First-principles data

According to r2SCAN meta-GGA, V2Mn3Ge2 (R3m) has an energy above the convex hull of 84 meV per atom, an atomisation energy per atom of 4.01 eV atom⁻¹, a DOS at the Fermi level of 0.60 per eV per atom, a bare electronic specific heat coefficient γ of 9.80 mJ/(mol K²) and a crystal density of 6.60 g/cc.

At the r2SCAN meta-GGA level, Ni3Al7 (Im-3m) shows an energy above the convex hull of 34 meV per atom, an atomisation energy per atom of 4.36 eV atom⁻¹, a DOS at the Fermi level of 0.26 per eV per atom, a bare electronic specific heat coefficient γ of 6.0 mJ/(mol K²) and a crystal density of 4.22 g/cc.

According to r2SCAN meta-GGA, CaRh4Ge2 (P4_2/mnm) has an energy above the convex hull of 49 meV per atom, an atomisation energy per atom of 5.14 eV atom⁻¹, a DOS at the Fermi level of 0.62 per eV per atom, a bare electronic specific heat coefficient γ of 10.22 mJ/(mol K²) and a crystal density of 8.72 g/cc.

At the r2SCAN meta-GGA level, Mn5Se8 (F-43m) shows an energy above the convex hull of 23 meV per atom, an atomisation energy per atom of 3.53 eV atom⁻¹, a DOS at the Fermi level of 0.39 per eV per atom, a bare electronic specific heat coefficient γ of 12.0 mJ/(mol K²) and a crystal density of 5.18 g/cc.